Calculated properties

formula  symmetry  functional  remark  result
rhombohedral Ru2RhNi2Ga5 intermetallic  No. 166  DFT (PBEsol)  -  unit cell volume (hexagonal axes) 385.6 Å³; number of formula units Z 3
tetragonal HfO2 (hafnium(IV) oxide)  No. 137  DFT (r2SCAN)  -  unit cell volume 65.57 Å³; number of atoms in the cell 6
monoclinic indium gallium aluminum nitride (In2GaAlN4)  No. 8  PET-OMat-S (machine-learned potential)  -  conventional cell volume 431.4 Å³; number of formula units Z 4; volume per atom 13.48 Å³
GaP (gallium monophosphide)  -  PBE+D3(BJ)  -  conventional cell volume 161.4 Å³; number of atoms in the cell 8; volume per atom 20.18 Å³
tetragonal manganese hafnium vanadium oxide (MnHfV2O8)  No. 119  r2SCAN+U  -  conventional cell volume (24 atoms) 284.9 Å³; volume per atom 11.87 Å³
In2Al3Sb5  R-3m  DFT (PBEsol)  -  unit cell volume (hexagonal axes, 30 atoms) 745.7 Å³
rhombohedral MgSiPAs  No. 160  PBE+D3(BJ)  -  unit cell volume (hexagonal axes) 265.9 Å³; number of atoms in the cell 12; volume per atom 22.16 Å³
RuBe4Si  F-43m  DFT (r2SCAN)  -  unit-cell volume (Z = 4) 214.6 Å³
tetragonal CuAuLi8 intermetallic  No. 88  optPBE-vdW  -  volume of the unit cell 643.2 Å³; number of formula units Z 4
Sr2CrNbO6  C2/m  DFT (PBEsol)  not the ground state  unit cell volume 240.0 Å³; number of formula units Z 2
monoclinic Ge4S3Te  No. 12  PET-OMat-S (machine-learned potential)  -  volume of the unit cell 350.2 Å³; number of formula units Z 2
CaLa2TiO6  C2/m  r2SCAN+D3(BJ)-ATM  -  conventional cell volume (20 atoms) 269.2 Å³